Calculated properties

compound; functional; unit cell volume [Å³]; number of atoms in the cell
tetragonal double perovskite WZnSr2O6; r2SCAN meta-GGA; 249.6; 20